Compound; Symmetry; System; Method; Remark; Result
orthorhombic Sc3TaN4; Cmmm, orthorhombic; -; r2SCAN; -; "second-order elastic constant C44 182 GPa; second-order elastic constant C55 201 GPa; second-order elastic constant C66 182 GPa"
ScGa on AlGaAs2(110); -; -; r2SCAN with HSE06 band edges; this method failed its lab check; "n-type barrier height 0.64 eV; p-type barrier height 1.10 eV"
tetragonal Ba4In2Te2Se5(211) slab; P4/mbm, tetragonal; -; r2SCAN+rVV10; -; surface energy σ 0.60 J m⁻²
Y2PtGe2; P4/mbm; -; r2SCAN; -; "Y 4d orbital occupancy per atom 2.2; Y 4d-band center vs. EF (occupied states) -2.45 eV; Pt 5d orbital occupancy per atom 8.9; Pt 5d-band center vs. EF (occupied states) -3.78 eV; Ge 4s orbital occupancy per atom 1.3; Ge 4s-band center vs. EF (occupied states) -9.31 eV"
La2PtAu3Sn4; P-4m2; -; r2SCAN; -; "La 5d partial density of states at the Fermi level per eV per La atom 0.77; La 4f partial density of states at the Fermi level per eV per La atom 0.12; Pt 5d partial density of states at the Fermi level per eV per Pt atom 0.32; Au 5d partial density of states at the Fermi level per eV per Au atom 0.10; Sn 5s partial density of states at the Fermi level per eV per Sn atom 0.067; Sn 5p partial density of states at the Fermi level per eV per Sn atom 0.37"
a-Al0.59Si0.24Li0.17O1.45; -; -; r2SCAN+rVV10; a learned potential made the glass; "site-averaged Al Born charge 2.70 e; site-averaged Li Born charge 1.07 e; site-averaged O Born charge -1.74 e; site-averaged Si Born charge 3.12 e"
monoclinic Ba2SrCa3Te6; C2/m, monoclinic; holes in the valence band; r2SCAN + spin-orbit coupling; -; "thermopower at 600 K for a doping level of 1e+18 cm⁻³ 552 μV/K; thermopower at 600 K for a doping level of 1e+19 cm⁻³ 356 μV/K; thermopower at 600 K for a doping level of 1e+20 cm⁻³ 175 μV/K; thermopower at 600 K for a doping level of 1e+21 cm⁻³ 51 μV/K"
monoclinic Sr6Ge2NS; P21/c, monoclinic; -; r2SCAN+rVV10; -; "Js 0.039 T; spin polarization of the density of states at the Fermi level -91 %"
orthorhombic Nb4Cr3Ru; Pmmm, orthorhombic; Mössbauer signal from 99Ru nuclei; r2SCAN; -; "chemical isomer shift of Ru relative to ruthenium metal 0.14 mm/s; eQV_zz(Ru) 0.35 mm/s; principal component of the electric field gradient at the ruthenium site 4.57 ×10²¹ V/m²; EFG asymmetry parameter η at the Ru site 0.05"
monoclinic Ag5In2F12; C2/m, monoclinic; -; HSE06; -; magnitude of the largest Ag magnetic moment within atomic spheres 0.61 μ_B
monoclinic La3Ru2In3; C2/m, monoclinic; -; r2SCAN; -; "optical dielectric constant (real part, 633 nm) 0.61; imaginary dielectric function ε2(633 nm) 21"
cubic Mg3ZnTe4(110) slab; P-43m, cubic; top layer MgZnTe2, then Mg2Te2, from the bulk band edges; r2SCAN+rVV10; -; surface ionization energy 6.04 eV
orthorhombic CoNi3; Pmmm, orthorhombic; -; r2SCAN; -; d ln μ/d ln V of the magnetic moment μ 0.57
Au6Zn12Ga; R-3; -; r2SCAN; -; "optical dielectric constant (real part, 633 nm) -14; imaginary dielectric function ε2(633 nm) 34"
tetragonal Cr3FeCo4; I4/mmm, tetragonal; -; r2SCAN; -; "smallest cobalt–cobalt separation d_min 2.48 Å; NN Cr–Fe separation 2.48 Å; smallest chromium–chromium separation d_min 2.49 Å"
GaAl3P2Bi2; R3m; -; r2SCAN+SOC; -; atomic volume 25.9 Å³ per atom
Y2ScRh3Ni3In3; Imm2; +1% biaxial strain in the (010) plane; HSE06; -; atomic volume 17.2 Å³ per atom
tetragonal MoMnPt2; P4/mmm, tetragonal; -; r2SCAN; -; Fermi-level DOS including spin-orbit effects 0.40 per eV per atom
tetragonal TaMnGa; I4mm, tetragonal; -; r2SCAN; -; calculated band gap Eg 0.00 eV
rhombohedral Mg2SeS; R-3m, rhombohedral; Se vacancy; DD-RSH-CAM; further charges may be stable; "(2+/+) level relative to the valence band maximum 2.38 eV; (2+/+) level's depth below the conduction band minimum 1.03 eV; (+/0) level relative to the valence band maximum 2.54 eV; donor ionization energy (+/0) 0.87 eV"
P6/mmm SrPd5(0001) on P63/mmc SrIn2P2(0001); -; -; r2SCAN+rVV10 with HSE06 band edges; this method failed a lab check: a barrier's change between two metals on one substrate; "n-type barrier height 0.855 eV; p-type barrier height 0.147 eV"
Lu2S3; Fddd; -; HSE06; -; "calculated Eg^dir 2.673 eV; median energy of optical transitions 7.057 eV"
monoclinic CeTh5N6; C2/m, monoclinic; -; HSE06; -; magnitude of the largest Ce magnetic moment within atomic spheres 0.89 μ_B
VNiSb; F-43m; at 2.5 GPa; PBEsol; -; atomic volume 16.1 Å³ per atom
tetragonal ZrCuAu; I4mm, tetragonal; -; r2SCAN; -; modulus of the Zr atomic spin moment with SO coupling 0.24 μ_B
orthorhombic GaO (gallium monoxide); Imm2, orthorhombic; -; PBEsol; -; atomic volume 15.3 Å³ per atom
BeZnGe2As4; I-42m; Be on Ge's site, in the growth that favours it most; r2SCAN with HSE06 band edges; further charges may be stable; defect formation enthalpy with the Fermi energy at midgap 0.96 eV
Ca5Ag2Al; Fmmm; -; r2SCAN; -; near-Fermi-level density of states (DOS, window half-width ≈ 0.4 eV) 0.626 states/eV per atom
NiP3/InAlAs2 (110) interface; -; -; r2SCAN; -; interfacial energy γ 1.09 J m⁻²
orthorhombic ScCoAs; Pnma, orthorhombic; -; r2SCAN; -; magnetic moment 0.32 μB/atom
monoclinic Sc4HfTiIr6; C2/m, monoclinic; -; PBEsol; -; atomic volume 16.1 Å³ per atom
tetragonal AuAlGeSe4; I-4, tetragonal; -; PBEsol; -; atomic volume 24.1 Å³ per atom